Ta2TiSiC4 (P3m1), P3m1 configuration, 10% heteroatomic pairs by MACE-MPA-0 (machine-learned potential) → energy relative to the P3m1 ordering with 40% unlike pairs 20.86 meV/atom